First-principles data

Calculations on La6AgGa5 (Immm) with r2SCAN meta-GGA yield a real relative permittivity (n² − k²) at 633 nm of -4.7 and an Im(ε) at 633 nm of 23.
Calculations on KIrCl6 (F-43m) with r2SCAN+rVV10 yield a real relative permittivity (n² − k²) at 633 nm of 2.1 and an Im(ε) at 633 nm of 0.81.
Calculations on Pt4AlSi (P4/mmm) with r2SCAN meta-GGA yield a real relative permittivity (n² − k²) at 633 nm of -8.7 and an Im(ε) at 633 nm of 25.
With r2SCAN meta-GGA, we obtain for MnPd4Al3 (R-3m) a real relative permittivity (n² − k²) at 633 nm of -5.9 and an Im(ε) at 633 nm of 7.5.
Calculations on Pd3Ge (I4/mcm) with r2SCAN meta-GGA yield a real relative permittivity (n² − k²) at 633 nm of -3.3 and an Im(ε) at 633 nm of 29.
With r2SCAN meta-GGA, we obtain for Y2Pd2Si (C2/c) a real relative permittivity (n² − k²) at 633 nm of -2.4 and an Im(ε) at 633 nm of 18.
Calculations on Sc8Ru2In (Imm2) with r2SCAN meta-GGA yield a real relative permittivity (n² − k²) at 633 nm of 5.3 and an Im(ε) at 633 nm of 22.
Calculations on Sc6PdSn2 (P-62m) with r2SCAN meta-GGA yield a real relative permittivity (n² − k²) at 633 nm of 2.5 and an Im(ε) at 633 nm of 10.
Calculations on SrCaMg2Sn2 (P3m1) with r2SCAN meta-GGA yield a real relative permittivity (n² − k²) at 633 nm of 15 and an Im(ε) at 633 nm of 40.
Calculations on Rh2PtSn4 (R-3m) with r2SCAN meta-GGA yield a real relative permittivity (n² − k²) at 633 nm of -0.65 and an Im(ε) at 633 nm of 13.
With r2SCAN meta-GGA, we obtain for Mg5NiPt4 (P4/mmm) a real relative permittivity (n² − k²) at 633 nm of -9.7 and an Im(ε) at 633 nm of 15.
With r2SCAN meta-GGA, we obtain for LaGaGe2 (P4/mmm) a real relative permittivity (n² − k²) at 633 nm of -23 and an Im(ε) at 633 nm of 20.